Within r2SCAN+U, Ni2TiO4 (Fd-3m) is found to have a spin splitting between the valence band edges of 0.77 eV and a width of the fully spin-polarized energy window above the CBM of 0.66 eV. Within r2SCAN+U, O12P3SnTiZn (R3c) is found to have a spin splitting between the valence band edges of 2.73 eV and a width of the fully spin-polarized energy window above the CBM of 0.00 eV.